First-principles data

crystal & space group & case & functional & remark & result & observed \\
\hline
Sc4Ti3O12 & P-1 & - & DFT (r2SCAN) & - & conduction-band effective mass at 5° from [1−10] 5.1 m0; conduction-band effective mass at 7° from [110] 8.1 m0; electron mass 3° off the ab-plane normal 27 m0 & - \\
triclinic C$_{21}$H$_{44}$LiN$_3$Si$_2$ & P1, #1 & - & r²SCAN+rVV10 & - & bulk elastic modulus 9 GPa & - \\
amorphous In$_{0.5}$Ga$_{0.35}$Zn$_{0.09}$Al$_{0.06}$O$_{1.455}$ & - & - & r²SCAN+rVV10 & a learned potential made the glass & material density 5.91 g/cc & - \\
rhombohedral Na$_4$Bi$_3$VSe$_8$ & R-3m, #166 & - & r²SCAN + spin-orbit coupling & - & spin magnetisation 0.06 T & - \\
tetragonal Mn$_{15}$Si$_{26}$ & I-42d, #122 & - & DFT (r2SCAN) & - & calculated min. direct gap 0.09 eV & band gap = 0.7 eV (single crystal, thermal gap, extrapolated to 0 K, corrected for MnSi precipitates, resistivity vs temperature) \\
tetragonal Tl$_2$AgScCl$_6$ & I4/m, #87 & - & r²SCAN+rVV10 & - & electron effective mass m* 2.70 m0 & - \\
Cmcm SrSn(010) on I-42d SiO2(101) & - & - & r²SCAN+rVV10 & - & closest atomic contact across the interface 2.34 Å & - \\
tetragonal Si$_5$GeSn$_4$ & I-4m2, #119 & at 2 gigapascals & GFN1-xTB (tight binding) & without LO-TO splitting & ω$_{max}$(Γ) 381 cm-1 & - \\
monoclinic La$_6$GeSi$_2$Br$_3$ & C2/m, #12 & - & r²SCAN+rVV10 & - & imaginary part of the interband dielectric function at 3 eV 10; imaginary part of the interband dielectric function at 5 eV 4.3 & - \\
Nb4FeP & P4/mcc & (211) surface & DFT (r2SCAN) & - & surface energy γ 2.27 J/m2 & - \\
orthorhombic W$_2$RhPt$_5$ & Amm2, #38 & - & DFT (r2SCAN) & - & electronic density of states at the Fermi level N(E$_F$) 0.34 per eV per atom & - \\
monoclinic Na$_3$LaNp$_2$Te$_6$ & C2/m, #12 & - & r²SCAN+rVV10 & - & μ$_{0M}$ 0.23 T & - \\
orthorhombic BaSr$_2$Te$_3$ & Immm, #71 & - & r²SCAN+rVV10 & - & V$_{zz}$(Ba) -2.23 ×10²¹ V/m²; barium electric field gradient (EFG) asymmetry parameter 0.70; magnitude of the Ba quadrupole coupling constant 12.7 MHz; Ba NQR frequency ν$_{NQR}$ (highest line) 6.86 MHz; V$_{zz}$(Sr) 0.89 ×10²¹ V/m²; strontium electric field gradient (EFG) asymmetry parameter 0.41 & - \\
monoclinic CuCdGaS$_3$ & Cm, #8 & copper-on-gallium antisite defect (CuGa) & r²SCAN with HSE06 band edges & further charges may be stable & zero-phonon line for electron capture in charge state 0 1.01 eV; lattice reorganization energy λ (e⁻ capture, initial q = 0) 0.07 eV; luminescence band maximum for radiative capture of an electron by the defect with charge 0 0.94 eV; PL FWHM (300 K, electron capture, initial charge 0) 0.14 eV & - \\
Ag2CuS2 & Immm & - & DFT (r2SCAN) & elastically unstable & D$_{calc}$ 5.73 g/cc & - \\
Na[B(OH)3][B3O3F2(OH)2] & P-1 & - & DFT (r2SCAN) & - & average Bader charge of Na 0.92 e; average Bader charge of H 0.65 e; average Bader charge of B 2.44 e; average Bader charge of O -1.52 e; average Bader charge of F -0.87 e & - \\
orthorhombic NaMnZrS$_3$ & Cmcm, #63 & - & DFT (r2SCAN) & - & Mn 3d projected DOS at the Fermi level (states/eV per Mn atom) 0.35; Zr 4d projected DOS at the Fermi level (states/eV per Zr atom) 0.80; S 3p projected DOS at the Fermi level (states/eV per S atom) 0.055 & - \\
monoclinic Cu$_2$MgSiSe$_3$S & Cm, #8 & calculated at 300 K & DFT (r2SCAN) & - & median MFP of heat-carrying phonons 150 nm; median group velocity v$_g$ of the heat carriers 2.4 km s⁻¹; median heat-carrier lifetime 48 ps & - \\
orthorhombic NaHgPO$_4$ & Cmcm, #63 & calculated at 300 K & DFT (r2SCAN) & - & κ$_L$ ∥ b (within one 100 nm grain) 1.0 W/m·K & - \\
trigonal Ca$_2$CdI$_6$ & P-31m, #162 & two-dimensional crystal, 1-layer & MACE-MPA-0+D3(BJ) (machine-learned potential) & - & cleavage energy E$_{cl}$ 0.18 J/m2 & - \\
triclinic MgV$_8$(PO$_4$)$_{12}$ & P1, #1 & - & r²SCAN+U & - & heat of formation -2.46 eV per atom & - \\
trigonal Cd$_2$Be$_2$SSe$_3$ & P3m1, #156 & - & DFT (r2SCAN) & - & heat of formation -0.78 eV per atom & - \\
Ruddlesden-Popper Sr3Fe2O6 & I4/mmm & - & optB86b-vdW & not the ground state & calculated electronic band gap 0.00 eV & - \\
orthorhombic MgV$_3$O$_7$ & Pnma, #62 & - & r²SCAN+U & - & bulk elastic modulus 80 GPa & - \\